HgGe2S2 (R-3m, rhombohedral) | r2SCAN+rVV10 | valence-band separation E_v1 − E_v2: 2.46 eV
Li2SrZrO4 (I-42m) | r²SCAN | valence-band separation E_v1 − E_v2: 0.05 eV
SiH2Cl2 (Fdd2, orthorhombic) | r2SCAN+rVV10 | valence-band separation E_v1 − E_v2: 0.37 eV
C10H10O2 (P-1, triclinic) | r2SCAN+rVV10 | valence-band separation E_v1 − E_v2: 0.01 eV
BaCaBe2(BO3)2F2 (P-3c1, trigonal) | r²SCAN | valence-band separation E_v1 − E_v2: 0.00 eV
C24H30N2O6 (P1, triclinic) | r2SCAN+rVV10 | valence-band separation E_v1 − E_v2: 0.20 eV
lithium zinc phosphide (LiZn4P3) (R-3m, rhombohedral) | r²SCAN | valence-band separation E_v1 − E_v2: 0.00 eV
lithium molybdenum nitride (Li6MoN4) (P4_2/nmc, tetragonal) | r²SCAN | valence-band separation E_v1 − E_v2: 0.24 eV
Rb3Sn2Br4Cl3 (Imm2) | r2SCAN+rVV10 | valence-band separation E_v1 − E_v2: 0.31 eV
Rb2KNpO5 (Immm) | r²SCAN | valence-band separation E_v1 − E_v2: 0.09 eV
Na2Sn2Ge2O7 (P-3, trigonal) | r²SCAN | valence-band separation E_v1 − E_v2: 2.08 eV
Ga2GeS (I-42d, tetragonal) | r²SCAN | valence-band separation E_v1 − E_v2: 0.00 eV
La2Si2O7 (P1) | r²SCAN | valence-band separation E_v1 − E_v2: 0.06 eV
C15H9N3O2 (P-1) | r2SCAN+rVV10 | valence-band separation E_v1 − E_v2: 0.13 eV
calcium yttrium fluoride (CaYF5) (C2/c, monoclinic) | r²SCAN | valence-band separation E_v1 − E_v2: 0.16 eV
C7H6BNO2 (Fdd2) | r2SCAN+rVV10 | valence-band separation E_v1 − E_v2: 0.00 eV
K2Se (Pnma) | r2SCAN+rVV10 | valence-band separation E_v1 − E_v2: 0.00 eV
rubidium uranium fluoride (Rb2UF8) (Imm2, orthorhombic) | r²SCAN | valence-band separation E_v1 − E_v2: 0.00 eV
C9H9NO2 (P-1, triclinic) | r2SCAN+rVV10 | valence-band separation E_v1 − E_v2: 0.20 eV
AcRhTeO6 (P312, trigonal) | r²SCAN | valence-band separation E_v1 − E_v2: 0.02 eV
BaTi(PO4)2 (P-3m1, trigonal) | r²SCAN | valence-band separation E_v1 − E_v2: 0.00 eV
C8H4Br6 (C2/c) | r2SCAN+rVV10 | valence-band separation E_v1 − E_v2: 0.00 eV
C21H17N (P-1) | r2SCAN+rVV10 | valence-band separation E_v1 − E_v2: 0.18 eV
hafnium iodide (HfI4) (C2/c, monoclinic) | r2SCAN+rVV10 | valence-band separation E_v1 − E_v2: 0.00 eV